DFT results

| compound | symmetry | method | result |
|---|---|---|---|
| BaGa$_2$Se$_4$ | Cccm, #66 | r2SCAN+D3(BJ) | unit cell volume (28 atoms) 803.7 Å³ |
| LiH2I | P21/m | PET-MAD-S 1.6+D3(BJ) (machine-learned potential) | unit cell volume (8 atoms) 150.7 Å³; volume per atom 18.84 Å³ |